First-principles data

With DFT (r2SCAN), we obtain for V3Fe4Ga (R-3m) a wavelength (dip in reflectance) of 560 nm and a reflectance (dip in reflectance) of 48 %. With hybrid DFT (HSE06), we obtain for a substitutional Sb impurity at the Ge site (SbGe) in yavapaiite-type BaGe(PO$_{4}$)$_{2}$ a transition level above valence band (+1/-1) of 3.84 eV and a transition level below conduction band (+1/-1) of 2.70 eV. Calculations on Bi1 O3 Sc1 (C2/c) with DFT (r2SCAN) yield an electronic permittivity of 5.27, an ionic permittivity of 30.7, a refractive index of 2.30, a birefringence of 0.107, a reflectance below the gap of 0.154 and an electronic polarisability of 9.65 Å³ per formula unit. Calculations on Co1 Ge2 Y1 (Immm) with DFT (r2SCAN) yield an interband ε2 (3 eV) of 16 and an interband ε2 (5 eV) of 12. With DFT (r2SCAN), we obtain for Ge1 Hf2 Ni1 Si1 (C2/m) an elastic constant (C11) of 259 GPa, an elastic constant (C12) of 143 GPa, an elastic constant (C13) of 119 GPa, an elastic constant (C22) of 255 GPa, an elastic constant (C23) of 107 GPa and an elastic constant (C33) of 263 GPa. Calculations on H1 Na1 O7 P2 Zn1 (P$\bar{1}$) with DFT (r2SCAN) yield an elastic constant (C45) of 1.4 GPa, an elastic constant (C46) of 2.7 GPa and an elastic constant (C56) of -1.8 GPa. With DFT (r2SCAN), we obtain for Co4 Sb2 Sc1 (P4$_{2}$/mnm) a net magnetic moment of 0.88 μB per atom. With DFT (r2SCAN), we obtain for Y12Ru6In (Im-3) a net magnetic moment of 0.10 μB per atom. Calculations on Nb3TiC2Ge2 (P3m1) with hybrid DFT (HSE06) (remark: without LO-TO splitting) yield a highest zone-center phonon frequency of 654 cm⁻¹. With hybrid DFT (HSE06), we obtain for the (100) Al1 Ca3 N3 surface (P2$_{1}$/c) (terminated by Ca over Ca and N, from the bulk band edges) a surface electron affinity of -0.93 eV. With DFT (r2SCAN), we obtain for Ac2 N4 Sr3 (C2/m) an interband ε2 (3 eV) of 4.8 and an interband ε2 (5 eV) of 4.6. Calculations on Cd2 Hg1 S4 Zn1 (Pmm2) with DFT (PBEsol) yield a mean electron effective mass of 0.09 electron masses. Calculations on holes in CuInS2 (R3m) with r²SCAN with spin–orbit coupling (remark: The undoped crystal's own electrons and holes change the coefficient by 10 μV/K or more up to 10²⁰ per cm³ at 300 K, up to 10²⁰ at 600 K and up to 10²¹ at 900 K, and the second set's often at heavier doping and lower temperature too. Those values, of which some even have their sign reversed, hang on the overlap, and on giving electrons and holes the same relaxation time. r2SCAN can close a real gap. HSE06 gives these bands a gap of 0.02 eV) yield a Seebeck coefficient at 900 K (doping 1e+18 per cm³) of -13 μV/K, a Seebeck coefficient at 900 K (doping 1e+19 per cm³) of -11 μV/K, a Seebeck coefficient at 900 K (doping 1e+20 per cm³) of 11 μV/K and a Seebeck coefficient at 900 K (doping 1e+21 per cm³) of 100 μV/K. With PET-MAD-S 1.6 (machine-learned potential), we obtain for the (100) surface of Sr2Pd2Bi3 (C2/m) (5.3 Å film) a surface energy of 0.47 J/m². Calculations on Sr2N2Cl (C2/c) with DFT (r2SCAN) yield a mean distance from Sr to its 5 nearest neighbours of 2.628 Å. With r²SCAN with spin–orbit coupling, we obtain for p-type conduction in Bi2 Cl1 Lu1 O4 (P4/mmm) a highest power factor over relaxation time (300 K) of 13 ×10¹⁰ W/(m K² s), a highest power factor over relaxation time (600 K) of 36 ×10¹⁰ W/(m K² s) and a highest power factor over relaxation time (900 K) of 53 ×10¹⁰ W/(m K² s).